Formula & Symmetry & Functional & Permittivity at 633 nm (ε1) & Permittivity at 633 nm (ε2) \\
\hline
AgZn4Ga5 & C2/m & DFT (r2SCAN) & -33 & 31 \\